DFT results

Within DFT (PBEsol), KAuS2 (P4/mbm) is found to have a total magnetic moment per formula unit of 0.00 μB. InTi4N3 (R-3m) was studied in r2SCAN meta-GGA (remark: the magnetic order is undecided), where its total magnetic moment per formula unit equals 0.21 μB. SrY2TiO6 (P21) was studied in r2SCANh, where its total magnetic moment per formula unit equals 0.00 μB. MgIrO3 (P-1) was studied in r2SCAN+rVV10, where its total magnetic moment per formula unit equals 0.00 μB. CeMg2Ni8B (R-3m) was studied in r2SCAN meta-GGA, where its total magnetic moment per formula unit equals 0.00 μB. NaCl-type TbN was studied in DFT (PBE) (remark: other calculations of this phase find no net moment), where its total magnetic moment per formula unit equals 6.05 μB. FePt8 (I4/mmm) was studied in r2SCAN meta-GGA, where its total magnetic moment per formula unit equals 5.93 μB. K2Cr2NF5 (P4/mmm) was studied in r2SCAN+U, where its total magnetic moment per formula unit equals 0.00 μB. MoCo23Rh24As24 (Pm) was studied in r2SCAN meta-GGA (remark: the magnetic order is undecided), where its total magnetic moment per formula unit equals 19.56 μB. Sr5Sn3 (I4/mcm) was studied in r2SCAN meta-GGA, where its total magnetic moment per formula unit equals 0.00 μB. Within r2SCAN+rVV10, RbSmS2 (R-3m) (remark: 4f moments left out) is found to have a total magnetic moment per formula unit of 0.00 μB. Zr2ZnN (Cmcm) was studied in r2SCAN meta-GGA, where its total magnetic moment per formula unit equals 0.00 μB. Within DFT-LDA, FeNi5 (Cmmm) is found to have a total magnetic moment per formula unit of 5.75 μB. Nd2As4O9 (P-1) was studied in r2SCAN meta-GGA (remark: 4f moments left out), where its total magnetic moment per formula unit equals 0.00 μB. Within r2SCAN meta-GGA, Pt6SnBi (P4mm) is found to have a total magnetic moment per formula unit of 0.00 μB. BiAlSe2F4 (Cmme) was studied in r2SCAN+rVV10, where its total magnetic moment per formula unit equals 0.00 μB.